First-principles data

We ran DFT (r2SCAN) on InPt6Mo (No. 123) and found that its unscreened Drude ħω_p is 3.16 eV, its unscreened plasma energy (minimum over polarisation directions) is 2.47 eV, its solar absorptance of an opaque sample is 37 %, its daylight transmittance of a 10 nm film is 10 %, its bandwidth of hyperbolic dispersion is 0.00 eV and its absorptive part ε2 of the interband dielectric function averaged from 800 to 2500 nm is 44. We ran DFT (r2SCAN) on Ba2IrO3 (Immm) and found that its magnetic moment is 0.00 μB per atom. We ran r2SCAN+U on FeAgF4 (No. 63) and found that its maximum spin moment within an atomic sphere is 4.03 μB and its energy of the lowest competing magnetic order relative to the lowest altermagnetic order is -54 meV per magnetic atom. When Ca2CoAlO6 (C2/m) is calculated with DFT-PBEsol, the V/N is 10.0 Å³/atom. When Na3MoN3 (Cc) is calculated with r2SCAN shifted to the HSE06 gap, the calculated absorption edge offset above Eg is 0.22 eV, the direct-transition absorption onset at α = 10 × 10⁴ cm⁻¹ is 3.19 eV, the α_dir(589 nm) is 0.00 per μm and the maximum theoretical PV efficiency for a 0.5-micrometer-thick absorber (direct absorption only) is 8.3 %. We ran DFT (r2SCAN) on a dilute Mg-for-vanadium substitution in V3B2 (No. 127) (remark: with a chemical potential of -0.31 eV for the replaced atom) and found that its enthalpy of solution from the pure element is 2.19 eV. When PdAuAgCu (P4mm) is calculated with DFT-PBEsol, the Debye temperature derived from elastic moduli is 245.7 K. When NaBeSb (P63/mmc) is calculated with DFT (r2SCAN), the ab-plane hole mass is 0.29 m_e and the mh* along c is 4.5 m_e. We ran DFT (r2SCAN) on WZrNiN4 (No. 91) and found that its magnetic moment is 0.00 μB per atom. We ran DFT (r2SCAN) on the (001) surface of BaTi2As2O (P4/mmm) (ending in half a plane of Ba over As) and found that its outward relaxation of surface Ba atoms relative to the slab center is -0.57 Å. When ZrY2S5 (No. 63) is calculated with hybrid DFT (HSE06), the calculated direct gap Eg^dir is 2.63 eV and the calculated band-gap energy (incl. SOC) is 2.56 eV. When Ba3Sr12La (P4/mmm) is calculated with DFT (r2SCAN), the magnetic moment is 0.00 μB per atom. When positive charge carriers (holes) in Ag2SiSe3 (No. 36) is calculated with HSE06 with spin–orbit coupling, the S at carrier concentration 1e+18 cm⁻³ and T = 300 K is 496 μV K⁻¹, the S at carrier concentration 1e+19 cm⁻³ and T = 300 K is 300 μV K⁻¹, the S at carrier concentration 1e+20 cm⁻³ and T = 300 K is 125 μV K⁻¹ and the S at carrier concentration 1e+21 cm⁻³ and T = 300 K is 40 μV K⁻¹. When RbOH(110) surface (No. 36) (outermost layer H, subsurface O, from the bulk band edges) is calculated with DFT (r2SCAN), the E_vac − E_CBM is 0.30 eV. When K2S (No. 194) is calculated with r2SCAN with spin–orbit coupling, the valence-band spin-splitting energy is 0.00 meV, the valence-band spin-splitting constant is 0.00 eV Å, the spin splitting ΔCB is 0.00 meV and the SOC-induced spin-splitting parameter α (conduction band) is 0.00 eV Å. When FeGe on Ge(001) is calculated with r2SCAN with HSE06 band edges, the n-type Schottky barrier height is 0.58 eV and the p-type Schottky barrier height is 0.07 eV. We ran r2SCAN+rVV10 and r2SCAN on Ba3Si2As4 (No. 15) and found that its conduction-band Fröhlich electron–phonon coupling constant is 1.24, its electron polaron binding energy is 22 meV, its polaronic electron mass is 0.53 m_e, its hole–LO-phonon Fröhlich coupling αh is 2.25, its hole polaron binding energy is 40 meV and its hole-polaron mass m_pol is 2.4 m_e. When HgCaSr2B4O10 (No. 2) is calculated with hybrid DFT (HSE06), the calculated band gap is 4.04 eV. We ran DFT (r2SCAN) on Rh9MoNb2 (No. 123) and found that its worst-axis ρ0λ is 12.0 ×10⁻¹⁶ Ω m². When negative charge carriers (e⁻) in Ga2BiOF7 (No. 44) is calculated with r2SCAN with spin–orbit coupling, the S at carrier concentration 1e+18 cm⁻³ and T = 900 K is -787 μV K⁻¹, the S at carrier concentration 1e+19 cm⁻³ and T = 900 K is -589 μV K⁻¹, the S at carrier concentration 1e+20 cm⁻³ and T = 900 K is -391 μV K⁻¹ and the S at carrier concentration 1e+21 cm⁻³ and T = 900 K is -193 μV K⁻¹. We ran DFT (r2SCAN) on Cd2STe (No. 26) and found that its calculated direct band gap is 1.083 eV. When Mg4TiTa3N8 (R-3m) is calculated with DFT (r2SCAN), the unscreened Drude ħω_p is 4.83 eV, the unscreened plasma energy (minimum over polarisation directions) is 2.83 eV, the lowest plasmon excitation energy is 1.92 eV, the width Δ(ħω) of the transparency band above the plasmon is 0.56 eV, the solar absorptance of an opaque sample is 53 % and the daylight transmittance of a 10 nm film is 90 %. We ran DFT (r2SCAN) on ZnMg4SSe4 (No. 160) and found that its lowest zone-center optical phonon frequency (negative if imaginary) is 35.12 1/cm. We ran r2SCAN shifted to the HSE06 gap on SrZnF4 (P21/c) and found that its direct-transition absorption onset at α = 1 × 10⁴ cm⁻¹ is 8.15 eV, its calculated absorption edge offset above Eg is 1.00 eV, its direct-transition absorption onset at α = 10 × 10⁴ cm⁻¹ is 8.71 eV, its α_dir(589 nm) is 0.00 per μm and its maximum theoretical PV efficiency for a 0.5-micrometer-thick absorber (direct absorption only) is 0.0 %.